Calculated properties

DFT-r2SCAN predicts that AgCuO2 (Pmmm) has a total spin moment of 0.18 μB/formula unit. DFT-r2SCAN predicts that AgHgGaSe$_3$ (silver mercury gallium selenide) (#20) has a magnetic moment per formula unit of 0.00 μB. DFT-PBE predicts that LiAuI$_2$ (lithium gold iodide) (#122) has a magnetic moment of 0.00 μB per formula unit. PBE0 gives spinel ZnCr$_2$Se$_4$ a net magnetic moment per formula unit of 6.00 μB. r²SCAN+rVV10 predicts that costibite cobalt antimony sulfide has a total magnetic moment per formula unit of 0.00 μB. DFT-PBE gives intermetallic ScCoRh (#74) (remark: doubtful; another spin order may be lower) a net moment of 0.66 μB/formula unit. DFT-r2SCAN gives Rb$_2$Np$_3$IrO$_{12}$ (rubidium neptunium iridium oxide) (#166) a total magnetic moment of 0.00 μB/formula unit. r²SCAN+rVV10 gives LiLaCdTeO$_6$ (#146) a magnetic moment of 0.00 μB per formula unit. DFT-r2SCAN gives Ni2CrS4 (Imma) a net moment of 2.1 μB/formula unit. DFT-PBEsol predicts that Pa4Ge3 (I-43d) has a net moment of 0.00 μB/formula unit. DFT-r2SCAN gives CuZn3 (P63/mmc) a magnetic moment of 0.00 μB per formula unit. DFT-PBEsol gives intermetallic CrAl (#227) a magnetic moment of 0.00 μB per formula unit. DFT-HSE06 predicts that CoPd3 (P63/mmc) has a magnetic moment of 3.13 μB per formula unit. r²SCAN+U gives BiMoO4 (Pnc2) a net moment per formula unit of 0.00 μB. DFT-r2SCAN predicts that Cd$_5$Fe$_6$O$_{14}$ (cadmium iron oxide) (#36) has a total spin moment per formula unit of 0.00 μB. r²SCAN+rVV10 gives magnesium indium selenide (#82) a net moment per formula unit of 0.00 μB. DFT-r2SCAN predicts that Rb$_2$NaAs$_7$ (rubidium sodium arsenide) (#1) has a net magnetic moment of 0.00 μB per formula unit. DFT-HSE06 predicts that half-Heusler GdPtBi (remark: other calculations of this phase find no net moment) has a total spin moment of 7.01 μB/formula unit. DFT-r2SCAN predicts that MnNi2 (I4/mmm) has a total spin moment per formula unit of 0.00 μB. PBEsol+SOC predicts that iron rhodium (#51) (remark: not the ground state) has a total magnetic moment per formula unit of 2.05 μB. DFT-r2SCAN gives Sr$_7$PbO$_8$ (strontium lead oxide) (#225) a magnetic moment per formula unit of 0.00 μB. B3LYP gives palladosilicide (palladium silicide) a magnetic moment of 0.00 μB/formula unit. r²SCAN+rVV10 gives La16MoPd15Sb32 (I-42m) a magnetic moment per formula unit of 0.00 μB. DFT-PBEsol gives FeGa2Se4 (P-42m) (remark: not the ground state) a magnetic moment of 4.00 μB per formula unit.